DFT results

molybdenum aluminum boride Mo$_3$AlB$_4$ in Pmmm by DFT-r2SCAN → elastic constant C$_{11}$ 540 GPa, elastic constant C$_{12}$ 185 GPa, elastic constant C$_{13}$ 151 GPa, elastic constant C$_{22}$ 495 GPa, elastic constant C$_{23}$ 161 GPa, elastic constant C$_{33}$ 444 GPa
CmIr2 in Fd-3m by DFT-r2SCAN → elastic constant C$_{11}$ 296 GPa, elastic constant C$_{12}$ 164 GPa, elastic constant C$_{44}$ 100 GPa
magnesium manganese gallium oxide MgMnGa$_2$O$_6$ in R3 by r²SCAN+U and HSE06 → elastic constant C$_{11}$ 368 GPa, elastic constant C$_{12}$ 155 GPa, elastic constant C$_{13}$ 120 GPa, elastic constant C$_{33}$ 338 GPa, elastic constant C$_{44}$ 97.5 GPa, elastic constant C$_{14}$ 14.5 GPa
strontium manganese nickel arsenide Sr$_2$MnNi$_3$As$_4$ in P-4m2 by DFT-r2SCAN → elastic constant C$_{11}$ 153 GPa, elastic constant C$_{12}$ 51.4 GPa, elastic constant C$_{13}$ 60.5 GPa, elastic constant C$_{33}$ 140 GPa, elastic constant C$_{44}$ 62.4 GPa, elastic constant C$_{66}$ 37.5 GPa
neodymium manganese boride NdMnB$_4$ in Pbam by DFT-r2SCAN → elastic constant C$_{44}$ 166 GPa, elastic constant C$_{55}$ 168 GPa, elastic constant C$_{66}$ 181 GPa
NbMnNiPt intermetallic in Pmmm by DFT-r2SCAN → elastic constant C$_{44}$ 130 GPa, elastic constant C$_{55}$ 141 GPa, elastic constant C$_{66}$ 140 GPa
Ag2CuCoO4 in P2/m by r²SCAN+U → elastic constant C$_{11}$ 262 GPa, elastic constant C$_{12}$ 91.0 GPa, elastic constant C$_{13}$ 103 GPa, elastic constant C$_{22}$ 272 GPa, elastic constant C$_{23}$ 101 GPa, elastic constant C$_{33}$ 444 GPa
Ta2Ni7 in C2/m by DFT-r2SCAN → elastic constant C$_{44}$ 123 GPa, elastic constant C$_{55}$ 44.9 GPa, elastic constant C$_{66}$ 124 GPa, elastic constant C$_{15}$ -26.4 GPa, elastic constant C$_{25}$ 38.7 GPa, elastic constant C$_{35}$ -2.2 GPa
Pd$_2$NiSn intermetallic in P4/mmm by DFT-r2SCAN → elastic constant C$_{11}$ 234 GPa, elastic constant C$_{12}$ 147 GPa, elastic constant C$_{13}$ 134 GPa, elastic constant C$_{33}$ 248 GPa, elastic constant C$_{44}$ 78.8 GPa, elastic constant C$_{66}$ 92.2 GPa
Cu6CoF12 in P-1 by r²SCAN+U → elastic constant C$_{44}$ 33.2 GPa, elastic constant C$_{55}$ 19.4 GPa, elastic constant C$_{66}$ 26.6 GPa, elastic constant C$_{14}$ 5.0 GPa, elastic constant C$_{15}$ 3.2 GPa, elastic constant C$_{16}$ 3.0 GPa
Ag8ZnAl2 in C2/m by DFT-r2SCAN → elastic constant C$_{44}$ 50.3 GPa, elastic constant C$_{55}$ 15.3 GPa, elastic constant C$_{66}$ 51.9 GPa, elastic constant C$_{15}$ -17.7 GPa, elastic constant C$_{25}$ 2.9 GPa, elastic constant C$_{35}$ 12.3 GPa
terbium rhenium boride TbReB$_4$ in Pbam by DFT-r2SCAN → elastic constant C$_{11}$ 520 GPa, elastic constant C$_{12}$ 101 GPa, elastic constant C$_{13}$ 109 GPa, elastic constant C$_{22}$ 521 GPa, elastic constant C$_{23}$ 114 GPa, elastic constant C$_{33}$ 478 GPa
Mg$_4$MnPd$_5$ intermetallic in P4/mmm by DFT-r2SCAN → elastic constant C$_{11}$ 179 GPa, elastic constant C$_{12}$ 56.1 GPa, elastic constant C$_{13}$ 95.5 GPa, elastic constant C$_{33}$ 140 GPa, elastic constant C$_{44}$ 72.0 GPa, elastic constant C$_{66}$ 49.5 GPa
calcium manganese nitride Ca$_2$MnN$_3$ in P-1 by DFT-r2SCAN → elastic constant C$_{11}$ 135 GPa, elastic constant C$_{12}$ 63.4 GPa, elastic constant C$_{13}$ 70.5 GPa, elastic constant C$_{22}$ 232 GPa, elastic constant C$_{23}$ 72.0 GPa, elastic constant C$_{33}$ 214 GPa
C$_8$H$_{16}$Br$_4$S$_4$Sn in Cmcm by r²SCAN+rVV10 → elastic constant C$_{44}$ 8.2 GPa, elastic constant C$_{55}$ 13.3 GPa, elastic constant C$_{66}$ 7.0 GPa
cesium uranium molybdenum oxide Cs$_4$U$_3$Mo$_3$O$_{20}$ in P1 by DFT-r2SCAN → elastic constant C$_{11}$ 46.7 GPa, elastic constant C$_{12}$ 14.2 GPa, elastic constant C$_{13}$ 16.1 GPa, elastic constant C$_{22}$ 68.3 GPa, elastic constant C$_{23}$ 28.6 GPa, elastic constant C$_{33}$ 73.4 GPa